Simulation summary

InPd2Ce2 (P4/mbm) was studied in DFT-r2SCAN, where its average partial charge on cerium by Bader partitioning equals 1.42 e, its average partial charge on palladium by Bader partitioning equals -1.18 e and its average partial charge on indium by Bader partitioning equals -0.47 e.
S on C's site next to S on C's site in 4H-SiC (P63mc) was studied in DFT-HSE06, where its E(2+/3+) - E_VBM equals 1.88 eV, its E_CBM - E(2+/3+) equals 1.26 eV, its E(+/2+) - E_VBM equals 2.52 eV, its E_CBM - E(+/2+) equals 0.62 eV, its E(0/+) - E_VBM equals 2.72 eV and its E_CBM - E(0/+) equals 0.42 eV.
C3H5N3O4S (P-1) was studied in r²SCAN+rVV10, where its density of states effective mass for electrons equals 6.6 mₑ, its conduction band effective density of states N_c at 300 K equals 4.3e+20 per cm³, its energy difference between the first and second conduction bands equals 0.05 eV, its hole mass equals 6.5 mₑ, its hole density-of-states effective mass equals 6.9 mₑ and its effective density of states in the valence band at 300 K equals 4.5e+20 per cm³.
C6H4Cl2MnN2 (P2_1/c) was studied in r²SCAN+rVV10, where its electron effective mass equals 2.70 mₑ.
Am2CoBaS5 (I4/mcm) was studied in DFT-r2SCAN, where its average partial charge on barium by Bader partitioning equals 1.52 e, its average partial charge on cobalt by Bader partitioning equals 0.87 e, its average partial charge on americium by Bader partitioning equals 1.71 e and its average partial charge on sulfur by Bader partitioning equals -1.16 e.
Within DFT-PBEsol, FeMn4Hf5 (P4/mmm) is found to have an aggregate compressional wave velocity V_P of 4.580 km/s, a speed of sound (shear waves, polycrystal) of 2.383 km/s and a Debye temperature from elastic constants of 320.7 K.
MgSb (Pbca) (evaluated at temperature T = 300 K) was studied in r²SCAN+rVV10, where its lattice thermal conductivity along the a axis within a single 100 nm grain equals 2.2 W/(m·K), its lattice thermal conductivity along the b axis within a single 100 nm grain equals 1.6 W/(m·K) and its lattice thermal conductivity along the c axis within a single 100 nm grain equals 1.4 W/(m·K).
Sr2O3H2 (P-3m1) was studied in r²SCAN+rVV10, where its layer thickness between outermost atomic planes equals 7.30 Å, its layer strain upon isolation from the bulk equals 0.4 %, its stacking period per layer in the parent crystal equals 8.26 Å and its minimum interatomic separation between neighbouring layers equals 2.34 Å.
Within r²SCAN+rVV10, a TiN (100)/XeF2 (101) junction (remark: this method failed a lab check: work of separation) is found to have a work of interfacial separation of 3.67 J m⁻².
Within r²SCAN+rVV10, HoCa3Sb3 (Cc) is found to have a mean atomic volume of 29 Å³/atom.
IrFeSrO6 (P312) was studied in r²SCAN+U (remark: without LO-TO splitting), where its top zone-centre optical mode equals 719 1/cm.
Within DFT-r2SCAN, NbTi3N4 (I4/mmm) is found to have a magnetic moment of 0.0 μ_B/atom.
ZnCu3 (P-6m2) was studied in DFT-r2SCAN, where its magnetic moment equals 0.0 μ_B/atom.
Within DFT-r2SCAN, SnIn4Ti2 (P4/mbm) is found to have a magnetic moment of 0.0 μ_B/atom.
Within DFT-HSE06, Rh2PdCoO6 (Cmmm) is found to have a maximum absolute local magnetic moment on Co (atomic-sphere integration) of 2.62 Bohr magnetons, a maximum absolute local magnetic moment on Rh (atomic-sphere integration) of 0.43 Bohr magnetons and a maximum absolute local magnetic moment on Pd (atomic-sphere integration) of 0.19 Bohr magnetons.
C13H10BF2N3 (Cc) was studied in r²SCAN+rVV10, where its average Bader volume per C atom equals 10.6 Å^3, its average Bader volume per H atom equals 6.0 Å^3, its average Bader volume per B atom equals 1.2 Å^3, its average Bader volume per N atom equals 12.4 Å^3 and its average Bader volume per F atom equals 16.6 Å^3.